Calculated properties

Compound & Symmetry & Functional & Result \\
\hline
Al2AsSb & P-4m2 & DFT-PBEsol & unit cell volume (4 atoms) 103.6 Å³ \\
Ir4P5N3 & P1, #1 & DFT-r2SCAN & unit cell volume (12 atoms) 156.0 Å³ \\
cubic KZnF3 & - & DFT-HSE06 & unit cell volume (5 atoms) 67.85 Å³ \\
Sc2SnSb & Cmcm & DFT-HSE06 & unit cell volume (16 atoms) 391.8 Å³ \\